DFT results

[HSE06 hybrid DFT] CuTa [Pnma, #62]: density of states N(E) averaged over approximately EF ± 0.2 eV = 0.386 states/eV per atom